We ran r2SCAN shifted to the HSE06 gap on Na3Er2TmO6 in C2/m and found that its long-wavelength refractive index is 1.80, its electronic dielectric constant is 3.24, its n(589 nm) is 1.83, its long-wavelength refractive-index anisotropy is 0.088, its birefringence at 589 nm is 0.093 and its Abbe number Vd is 43.

When Cs2In6Ge3Te14 in P-3m1 is calculated with r2SCAN+rVV10 shifted to the HSE06 gap, the long-wavelength refractive index is 2.79, the electronic dielectric constant is 7.76, the n(589 nm) is 3.26, the long-wavelength refractive-index anisotropy is 0.038, the birefringence at 589 nm is 0.077 and the direct optical absorption onset E_onset at 1 μm⁻¹ is 1.92 eV.